Calculations on GaSnO(BO3) (Pnma) with r²SCAN yield a band gap pressure coefficient of -65.8 meV/GPa, a calculated volume deformation potential of the band gap a<sub>V</sub> of 5.44 eV, a calculated volume deformation potential of the minimum direct band gap of 6.24 eV and a modulus of hydrostatic compression of 82.6 GPa.